According to r2SCAN+U, Mn2Sn3O8 (space group C2/m) has a volume of the unit cell of 338.3 Å³ and a number of formula units Z of 2.
At the r2SCAN level, aluminum monosulfide (space group P2/m) shows a volume of the unit cell (Z = 16) of 757.8 Å³.
At the r2SCAN level, TiW7 (space group P4/mmm) shows a volume of the unit cell (Z = 1) of 126.6 Å³ and a volume per atom of 15.83 Å³.
At the PBEsol level, Ir3RhP4S4 (space group R3) shows a volume of the unit cell (hexagonal axes) of 534.8 Å³ and a number of atoms in the cell of 36.
According to MACE-MPA-0 (machine-learned potential), CrPd2Au6 (space group C2/m) (remark: not the ground state) has a volume of the unit cell (18 atoms) of 308.7 Å³.
At the r2SCAN+rVV10 level, Mg6Be24Se25S5 (space group P-4m2) shows a volume of the unit cell of 1089 Å³ and a number of formula units Z of 1.
At the PET-OMat-S (machine-learned potential) level, Ti2MoN3 (space group Immm) shows a volume of the unit cell (Z = 2) of 117.1 Å³.
At the r2SCAN level, Ni3Be2Zn (space group P-3m1) shows a volume of the unit cell of 58.68 Å³ and a number of formula units Z of 1.
At the r2SCAN+rVV10 level, Co2SbAsTe2 (space group P21) shows a volume of the unit cell of 227.3 Å³ and a number of atoms in the cell of 12.
According to r2SCAN, Y5Co2Au (space group I4/mcm) has a volume of the unit cell (32 atoms) of 763.5 Å³ and a volume per atom of 23.86 Å³.
According to GAM, copper(III) fluoride (space group P6322) has a volume of the unit cell (8 atoms) of 92.36 Å³.
According to r2SCAN, RbCu2F7 (space group Cmmm) has a volume of the unit cell of 545.2 Å³, a number of atoms in the cell of 40 and a volume per atom of 13.63 Å³.
According to WC, CuTi2As3 (space group P-4m2) has a volume of the unit cell of 94.60 Å³ and a number of atoms in the cell of 6.
At the PET-MAD-S 1.6 (machine-learned potential) level, Ra2YMoO6 (space group Fm-3m) shows a volume of the unit cell of 614.3 Å³ and a number of formula units Z of 4.
At the PBEsol level, CuHg2GaS4 (space group I-4) shows a volume of the unit cell (Z = 2) of 344.1 Å³.
At the SevenNet-0+D3(BJ) (machine-learned potential) level, Hf4ZrS5Se5 (space group P3m1) shows a volume of the unit cell of 340.1 Å³ and a number of formula units Z of 1.
According to r2SCAN+D4, PtTe2Cl6 (space group P-1) has a volume of the unit cell (9 atoms) of 259.4 Å³.
At the HSE12 level, LaAuSO2 (space group P21) shows a volume of the unit cell of 203.7 Å³, a number of formula units Z of 2 and a volume per atom of 20.37 Å³.
At the PBE level, PbZnSe2 (space group R-3m) shows a volume of the unit cell (hexagonal axes) of 291.6 Å³ and a number of formula units Z of 3.
At the HSEsol level, Cd3PCl3 (space group P-3m1) shows a volume of the unit cell of 356.2 Å³, a number of formula units Z of 2 and a volume per atom of 25.44 Å³.
According to r2SCAN, Ba3SrSb2O9 (space group P-1) has a volume of the unit cell (30 atoms) of 492.0 Å³.
At the PET-OMAD-S (machine-learned potential) level, Sn3Si3C4Ge2 (space group Cm) shows a volume of the unit cell (24 atoms) of 385.2 Å³.
According to PBEsol, Cu4InBi (space group F-43m) has a volume of the unit cell (24 atoms) of 376.8 Å³.
According to PET-MAD-S 1.6 (machine-learned potential), Sc3Y2N5 (space group I4/mmm) has a volume of the unit cell of 255.7 Å³ and a number of atoms in the cell of 20.